Simulation summary

| formula | symmetry | functional | result |
|---|---|---|---|
| Ti3Pd5 | P4/mmm | PBEsol | volume of the unit cell (8 atoms) 120.2 Å³ |
| NdNi3C | Pm-3m | PBEsol | cell volume 62.33 Å³; number of atoms in the cell 5 |
| GeSSe | I2_12_12_1 | PET-OMAD-S (machine-learned potential) | unit-cell volume (Z = 4) 298.5 Å³; volume per atom 24.87 Å³ |
| Sn5Pt5Zr2Th3 | R3m | r2SCAN | cell volume V (hexagonal axes, Z = 3) 1095 Å³ |
| CrB3 | R-3m | PET-OMat-S (machine-learned potential) | cell volume (hexagonal axes) 179.7 Å³; number of formula units Z 6 |
| Ga5InAs6 | Pmm2 | r2SCAN | unit cell volume (12 atoms) 283.6 Å³ |
| Mg4Pt3Zn | P4/mmm | PBEsol | unit cell volume (8 atoms) 125.1 Å³ |
| calcite-type AlBO3 | R-3c | MACE-MPA-0 (machine-learned potential) | cell volume V (hexagonal axes, 30 atoms) 247.5 Å³ |